{"compound": "Zn₄SiN₄", "space_group": "I4̄, #82", "method": "DFT-r2SCAN", "magnetic moment [μB per formula unit]": 0.00}